Formula	Space group	Functional	Remark	Result
Li2GaVO4	P-1	r²SCAN+U shifted to the HSE06 gap	-	direct absorption onset at α = 1 μm⁻¹ 3.03 eV; calculated blueshift of the absorption onset from the bandgap 0.08 eV; direct absorption onset at α = 10 μm⁻¹ 3.12 eV; direct absorption coefficient at 589 nm 0.00 per μm; limiting efficiency of a 0.5-micrometre-thick solar cell based on the direct absorption spectrum 3.7 %
P6_3/mmc AuSn(10-11)/F-43m InSb(100) contact	-	r²SCAN+rVV10 with HSE06 band edges	this method failed a lab check: a barrier's change between two metals on one substrate	n-type Schottky barrier -0.09 eV
Ba3Rh4Zn4	I-43m	DFT-r2SCAN	-	compression modulus 72 GPa
CoSi/Si(100), with interfacial B	-	DFT-r2SCAN	-	interfacial energy 1.61 J/m^2